formula  functional  wavenumber of the highest vibrational mode at the Brillouin zone center with TO–LO splitting [cm-1]  static birefringence
beta-MnO₅Te₂  r2SCAN+U, with HSE06's ε∞  785  1.84